Task: estimate the r2SCAN+U+rVV10 shifted to the HSE06 gap result for BaPb₂MnCl₈ (space group P2/m, No. 10).
Answer: RI (long-wavelength limit) 1.89, high-frequency dielectric constant 3.59, index of refraction n for 589 nm light 1.94, long-wavelength Δn 0.051, optical anisotropy Δn (589 nm) 0.053 and Abbe number V_d 25